Calculated properties

* tetragonal RuTaO4 in P-421m, #113: r2SCAN meta-GGA unit-cell volume (Z = 2) 133.8 Å³